With r2SCAN, we obtain for the (V(Ga)–F(O)) defect complex in beta-Ga2O3 (space group C2/m) (remark: v_Ga can rearrange into a lower defect) a binding energy (positive if they attract) (F_O(+1) + v_Ga(0) → F_O–v_Ga(+1)) of 1.04 eV, a binding energy (positive if they attract) (F_O(+1) + v_Ga(-1) → F_O–v_Ga(0)) of 1.32 eV and a binding energy (positive if they attract) (F_O(+1) + v_Ga(-3) → F_O–v_Ga(-2)) of 2.12 eV.